lanthanum gold oxide LaAuO$_{2}$ [Immm] by r²SCAN => elastic constant C$_{11}$ 123 GPa, elastic constant C$_{12}$ 42.9 GPa, elastic constant C$_{13}$ 77.9 GPa, elastic constant C$_{22}$ 107 GPa, elastic constant C$_{23}$ 55.9 GPa, elastic constant C$_{33}$ 245 GPa